trigonal lithium sodium sulfate by r²SCAN → upper bound on the polarization switching barrier 171 meV/atom, potential-well depth of the polar phase (upper limit) 171 meV/atom, intrinsic coercive field Ec (upper bound) 107 MV/cm, energy of the nonpolar reference structure relative to the polar phase 171 meV/atom